Simulation summary

GaPd2Pt in P4/mmm | PBEsol | volume of the unit cell 57.89 Å³ | number of atoms in the cell 4
defect chalcopyrite zinc indium telluride | optB88-vdW | volume of the unit cell (Z = 2) 481.9 Å³ | volume per atom 34.42 Å³
PdLaAsF in P4/nmm | HSE06 | volume of the unit cell 146.1 Å³ | number of atoms in the cell 8
cobalt titanate in R-3 | SevenNet-0 (machine-learned potential) | volume of the unit cell (hexagonal axes, Z = 6) 317.7 Å³
CdZnCa2Ba2S6 in Amm2 | r²SCAN | volume of the unit cell 609.1 Å³ | number of formula units Z 2
NbTa2Ge2 in P4/mbm | PBEsol | volume of the unit cell 163.6 Å³ | number of formula units Z 2 | volume per atom 16.36 Å³
NaCuFeF6 in C2/c | PBE | volume of the unit cell 452.9 Å³ | number of formula units Z 4 | volume per atom 12.58 Å³
Ni5CaGeSi2 in Cmcm | r²SCAN | volume of the unit cell 501.1 Å³ | number of atoms in the cell 36 | volume per atom 13.92 Å³
Cu2AlNi in I-4m2 | MACE-MPA-0 (machine-learned potential) | volume of the unit cell (Z = 2) 95.85 Å³
InAlN2 in P-4m2 | r²SCAN | volume of the unit cell 51.22 Å³ | number of atoms in the cell 4
NiNbB in P-62m | r²SCAN | volume of the unit cell 98.91 Å³ | number of atoms in the cell 9
GaSb3P3As in Pm | PBEsol | volume of the unit cell (8 atoms) 174.9 Å³
W4S4Te3Se in Cm | r2SCAN+D3(BJ) | volume of the unit cell 501.2 Å³ | number of formula units Z 2
SrZn2Sb2 in P-3m1 | PBE | volume of the unit cell 139.8 Å³ | number of formula units Z 1 | volume per atom 27.96 Å³
LiC2S2 in C2/m | PBEsol | volume of the unit cell 359.8 Å³ | number of atoms in the cell 20 | volume per atom 17.99 Å³
AgTiSc in P4/nmm | r²SCAN | volume of the unit cell (6 atoms) 115.0 Å³
Y8ZnAl2 in C2/m | r²SCAN | volume of the unit cell (Z = 2) 614.0 Å³ | volume per atom 27.91 Å³
La3AsP in C2/m | r2SCAN+D3(BJ)-ATM | volume of the unit cell 654.4 Å³ | number of formula units Z 4
molybdenum diiodide in Cmce | HSEsol | volume of the unit cell (Z = 24) 2593 Å³
ZnAg2SiS2TeSe in Cm | HSE06 | volume of the unit cell (16 atoms) 384.4 Å³ | volume per atom 24.02 Å³
NiPt2Ti in I4/mmm | BEEF-vdW | volume of the unit cell (Z = 2) 115.6 Å³ | volume per atom 14.45 Å³
Ca3(BO3)2 in R-3c | r²SCAN | volume of the unit cell (hexagonal axes, 66 atoms) 758.3 Å³
cyanuric chloride in C2/c | HSE06+D3 | volume of the unit cell 626.8 Å³ | number of atoms in the cell 36
Sr3Ni2O5 in Immm | r²SCAN | volume of the unit cell 270.6 Å³ | number of formula units Z 2
Ge4SSe2Te in Pm | LDA | volume of the unit cell 178.7 Å³ | number of formula units Z 1
CuZr6Te2 in P-62m | PBEsol | volume of the unit cell (9 atoms) 187.4 Å³ | volume per atom 20.82 Å³
barium tellurite in P2_13 | PBE | volume of the unit cell 420.6 Å³ | number of formula units Z 4
In2YN3 in Pnnm | r²SCAN | volume of the unit cell 365.8 Å³ | number of formula units Z 4 | volume per atom 15.24 Å³
AuAg in P21/m | PET-MAD-S 1.6 (machine-learned potential) | volume of the unit cell (Z = 2) 70.72 Å³ | volume per atom 17.68 Å³
LiAgTa2Se6 in R3 | MACE-MPA-0 (machine-learned potential) | volume of the unit cell (hexagonal axes, Z = 3) 686.5 Å³ | volume per atom 22.88 Å³
NiCo4Y in P-6m2 | PBE | volume of the unit cell (Z = 1) 82.38 Å³
hexagonal sodium bismuthide in P6_3/mmc | LDA | volume of the unit cell 230.2 Å³ | number of atoms in the cell 8 | volume per atom 28.78 Å³